formula & symmetry & theory & remark & result \\
\hline
Cu5Al & P-62m & PET-OMAD-S (machine-learned potential) & - & unit cell volume (Z = 1) 70.58 Å³; volume per atom 11.76 Å³ \\
Sr5Nb5O17 & Immm, orthorhombic & r2SCAN meta-GGA & - & unit cell volume 747.9 Å³; number of atoms in the cell 54; volume per atom 13.85 Å³ \\
GaS & C2/m, monoclinic & r2SCAN+D4 & - & unit cell volume 173.2 Å³; number of atoms in the cell 8 \\
TaRhGa & Pnma, orthorhombic & r2SCAN meta-GGA & - & unit cell volume 189.1 Å³; number of atoms in the cell 12; volume per atom 15.76 Å³ \\
Au2Ni2AsP & P4mm & r2SCAN meta-GGA & - & unit cell volume 90.11 Å³; number of atoms in the cell 6 \\
Cs2ZrF6 & P-3m1, trigonal & GGA-PBEsol & - & unit cell volume (Z = 1) 174.6 Å³; volume per atom 19.40 Å³ \\
Al3ZnIn2 & P4/mmm, tetragonal & HSE06 hybrid DFT & - & unit cell volume (Z = 1) 118.2 Å³; volume per atom 19.70 Å³ \\
Sc5GeTe4 & I4/m, tetragonal & GGA-PBEsol & - & unit cell volume 474.3 Å³; number of atoms in the cell 20 \\
FeCo4 & C2/m & GGA-PBEsol & - & unit cell volume (Z = 2) 105.6 Å³ \\
Bi4GeTe7 & P-3m1 & BLYP & it relaxed far from the starting structure & unit cell volume (Z = 1) 679.6 Å³ \\
InAlSb2 & R3m, rhombohedral & PET-MAD-S 1.6 (machine-learned potential) & - & unit cell volume (hexagonal axes, 12 atoms) 385.6 Å³ \\
rock-salt LaP & Fm-3m & RPBE & - & unit cell volume 227.1 Å³; number of formula units Z 4 \\